Compound & Symmetry & System & Functional & Remark & Result \\
\hline
scandium sulfide (Sc$_{2}$S$_{3}$) & C2/m & electron carriers & HSE06+SOC & - & Seebeck coefficient at 600 K (doping 1e+18 per cm³) -602 μV/K; Seebeck coefficient at 600 K (doping 1e+19 per cm³) -404 μV/K; Seebeck coefficient at 600 K (doping 1e+20 per cm³) -216 μV/K; Seebeck coefficient at 600 K (doping 1e+21 per cm³) -66 μV/K \\
LaHfNi$_{4}$Al$_{2}$ intermetallic & P$\bar{6}$m2 & - & r²SCAN & - & reflectance (450 nm) 47 %; reflectance (550 nm) 53 %; reflectance (633 nm) 51 %; reflectance (650 nm) 51 % \\
BaSn(PO4)2 & P-3 & at 300 K & r²SCAN & - & frequency below which heat is carried (50%) 60 cm-1; frequency below which heat is carried (90%) 238 cm-1 \\
Mn$_{3}$Co$_{2}$ intermetallic & R$\bar{3}$m & - & r²SCAN & - & density 7.61 g/cm³; energy above competing phases 85 meV/atom; cohesive energy 3.95 eV/atom; states at Fermi level 0.71 per eV per atom \\
silver zinc gallium oxide (AgZn$_{2}$GaO$_{4}$) & I$\bar{4}$2m & - & r²SCAN & - & energy above hull 79 meV/atom; cohesive energy 3.95 eV/atom; density 6.15 g/cm³ \\
Ca$_{2}$RhAl$_{3}$ intermetallic & P6$_{3}$/mmc & - & r²SCAN & - & plasma frequency 3.65 eV; rms Fermi velocity 4.54 ×10⁵ m/s; resistivity times mean free path 17.7 ×10⁻¹⁶ Ω m²; lowest plasma frequency 3.06 eV; highest plasma frequency 3.91 eV; resistivity times mean free path along best axis 15.5 ×10⁻¹⁶ Ω m² \\
SrZnSn2 & P21/m & - & r²SCAN & - & bulk modulus 46 GPa \\
SrAg$_{2}$Ga$_{6}$ intermetallic & Immm & - & r²SCAN & - & mean Bader charge (Sr) 1.40 e; mean Bader charge (Ag) -0.15 e; mean Bader charge (Ga) -0.18 e \\
lanthanum scandium oxide (LaScO$_{3}$) & Imma & - & HSE & - & lowest optical phonon at the zone centre (negative if imaginary) 72.59 cm⁻¹ \\
Th$_{6}$BSe$_{3}$S$_{2}$ & C2/m & - & r²SCAN & - & volume 24.8 Å³ per atom \\
NiPtAl intermetallic & Pnma & - & r²SCAN & - & mean distance from Ni to its 13 nearest neighbours 2.696 Å \\
silver magnesium aluminum sulfide (AgMg$_{2}$AlS$_{4}$) & I$\bar{4}$2m & diffusion of interstitial Ag, ion charge: 1, path: the easiest & r2SCAN on a learned potential's paths & - & migration barrier 0.21 eV \\
V$_{2}$AuCu intermetallic & P4/mmm & - & GGA-PBEsol & - & lowest optical phonon at the zone centre (negative if imaginary) 100.8 cm⁻¹; resistivity from phonons at 300 K (in the basal plane) 18.45 μΩ cm; resistivity from phonons at 300 K (along c) 32.26 μΩ cm; electron-phonon coupling constant λ 0.451; electrons' mean free path at 300 K 4.018 nm \\
calcium cerium thorium nitride (Ca$_{3}$Ce$_{2}$ThN$_{6}$) & C2/m & - & r2SCAN+SOC & - & valence spin splitting 0.00 meV; valence spin splitting coefficient α 0.00 eV Å; conduction spin splitting 0.00 meV; conduction spin splitting coefficient α 0.00 eV Å \\
tetragonal WB(001) deposited on W(100) [Im$\bar{3}$m] & - & - & r2SCAN+rVV10 & - & work of separation 6.35 J/m²; shortest distance across 2.37 Å; contact potential 0.414 eV \\
Zr6PtSb2 & P-62m & - & r²SCAN & - & phonon energy below which half of the resistivity at 77 K lies 13 meV \\
P-3m1 Sb2Te(0001) on Fm-3m Pd(111) & - & - & r2SCAN+rVV10 & - & work of separation 2.21 J/m²; shortest distance across 2.48 Å; contact potential -1.25 eV \\
rubidium terbium cadmium telluride (RbTbCdTe$_{3}$) & Cmcm & - & r2SCAN+rVV10 shifted to the HSE06 gap & 4f levels left out & computed onset above band gap 0.19 eV; onset of direct absorption at 10 per μm 2.87 eV; direct absorption at 589 nm 0.00 per μm; efficiency of an ideal solar cell 0.5 μm thick by direct absorption 14.0 % \\
scheelite LuNbO4 & I41/a & holes & r2SCAN+SOC & - & Seebeck coefficient at 300 K (doping 1e+18 per cm³) 725 μV/K; Seebeck coefficient at 300 K (doping 1e+19 per cm³) 527 μV/K; Seebeck coefficient at 300 K (doping 1e+20 per cm³) 333 μV/K; Seebeck coefficient at 300 K (doping 1e+21 per cm³) 163 μV/K \\
cadmium beryllium telluride (Cd$_{4}$BeTe$_{5}$) & I$\bar{4}$ & - & r2SCAN+rVV10 & - & volume 31.7 Å³ per atom \\
TaSiAs & P4/nmm & - & r²SCAN & - & colour CIELAB (L*) 75; colour CIELAB (a*) 2; colour CIELAB (b*) -3; colour CIELAB (C*) 4 \\
silver phosphide (AgP$_{15}$) & P$\bar{1}$ & O on the P site (OP), Wyckoff site 2i, x = 0.37, y = 0.55, z = 0.63 & r2SCAN+rVV10 with HSE06 band edges & - & zero phonon line (hole capture at charge -1) 0.97 eV; relaxation energy (hole capture at charge -1) 0.21 eV; mean phonon energy (hole capture at charge -1) 26 meV; lower bound on the Huang Rhys factor (hole capture at charge -1) 8.0; classical barrier to nonradiative capture (hole capture at charge -1) 0.70 eV; emission peak if radiative (hole capture at charge -1) 0.76 eV \\
strontium palladium oxide (SrPdO$_{2}$) & Cmme & - & r²SCAN & - & field gradient Vzz (Sr) -5.26 ×10²¹ V/m²; field gradient's asymmetry (Sr) 0.65; quadrupole coupling size (Sr) 38.8 MHz; highest NQR line (Sr) 6.24 MHz \\
BaCaMgAu$_{2}$ intermetallic & I$\bar{4}$m2 & - & r²SCAN & - & states at the Fermi level per eV per atom of its element (Ba 5d) 0.87; states at the Fermi level per eV per atom of its element (Ca 3d) 0.59; states at the Fermi level per eV per atom of its element (Au 5d) 0.049 \\
BiI$_{2}$Cl & C2/m & - & r2SCAN+rVV10 shifted to the HSE06 gap & - & onset of direct absorption at 1 per μm 3.30 eV; computed onset above band gap 0.44 eV; onset of direct absorption at 10 per μm 3.52 eV; direct absorption at 589 nm 0.00 per μm; efficiency of an ideal solar cell 0.5 μm thick by direct absorption 2.6 % \\
C16H16N2O3 & P-1 & - & r2SCAN+rVV10 & - & volume 8.5 Å³ per atom \\
Sr2YZn6 & P6/mmm & - & r²SCAN & - & plasma frequency 4.94 eV; rms Fermi velocity 5.52 ×10⁵ m/s; resistivity times mean free path 12.3 ×10⁻¹⁶ Ω m²; lowest plasma frequency 4.67 eV; highest plasma frequency 5.44 eV; resistivity times mean free path along best axis 10.0 ×10⁻¹⁶ Ω m² \\
Ac2BiIrO8 & P-1 & at 600 K & r²SCAN & - & frequency below which heat is carried in 100 nm grains (50%) 55 cm-1; frequency below which heat is carried in 100 nm grains (90%) 205 cm-1 \\
yttrium scandium oxide (Y$_{3}$ScO$_{6}$) & R$\bar{3}$ & - & r²SCAN & - & Frohlich mass (hole) 3.9 m_e; Frohlich mass (electron) 0.62 m_e \\
Pd3Pt3Cu4 & P2/c & 2 + 2 superlattice & r²SCAN & - & volume 13.8 Å³ per atom \\
calcium tin oxide (Ca$_{2}$SnO$_{4}$) & Imma & Sn-on-Ca antisite (SnCa), Wyckoff site 4a, (x, y, z) = (0, 0, 0), atomic chemical potentials minimizing the defect formation energy & r2SCAN with HSE06 band edges & further charges may be stable & formation energy with Fermi level in mid gap -1.61 eV \\
hcp Al & P6$_{3}$/mmc & substitutional Pt dopant (PtAl), 1-in-36 replacement & r²SCAN & - & lattice constant a 2.796 Å; lattice constant c 4.677 Å; mean distance from the doped site to its 12 nearest neighbours 2.792 Å; change in volume per atom -0.897 % \\